{"compound": "GaN channel with an amorphous Sm0.9Sr0.1O0.88N0.38 dielectric", "method": "r2SCAN meta-GGA", "remark": "a learned potential made the glass", "dielectric film density [g/cm^3]": 6.527, "electronic contribution to the insulator's dielectric constant": 4.681}
{"compound": "4H-SiC channel with an amorphous Si2Y2O7 dielectric", "method": "r2SCAN meta-GGA", "remark": "a learned potential made the glass", "dielectric film density [g/cm^3]": 3.715, "electronic contribution to the insulator's dielectric constant": 2.924}
{"compound": "amorphous Ho0.6Si0.4O1.7 on 4H-SiC", "method": "r2SCAN meta-GGA", "remark": "a learned potential made the glass", "dielectric film density [g/cm^3]": 6.10, "electronic contribution to the insulator's dielectric constant": 3.10}
{"compound": "1L-MoS2 channel with an amorphous SnO2 dielectric", "method": "r2SCAN meta-GGA", "remark": "a learned potential made the glass; this method failed its lab check", "dielectric film density [g/cm^3]": 6.070, "electronic contribution to the insulator's dielectric constant": 4.115}
{"compound": "GaN channel with an amorphous Hf0.6In0.4O1.8 dielectric", "method": "r2SCAN meta-GGA", "remark": "a learned potential made the glass", "dielectric film density [g/cm^3]": 8.057, "electronic contribution to the insulator's dielectric constant": 4.084}
{"compound": "amorphous Hf1O1.22N0.52 on SiGe", "method": "r2SCAN meta-GGA", "remark": "a learned potential made the glass; this method failed its lab check", "dielectric film density [g/cm^3]": 9.632, "electronic contribution to the insulator's dielectric constant": 5.165}
{"compound": "GaN channel with an amorphous Hf0.8B0.2O1.9 dielectric", "method": "r2SCAN meta-GGA", "remark": "a learned potential made the glass", "dielectric film density [g/cm^3]": 7.799, "electronic contribution to the insulator's dielectric constant": 3.772}
{"compound": "4H-SiC channel with an amorphous HfxZr1−xO2 (x = 0.9) dielectric", "method": "r2SCAN meta-GGA", "remark": "a learned potential made the glass", "dielectric film density [g/cm^3]": 8.398, "electronic contribution to the insulator's dielectric constant": 4.052}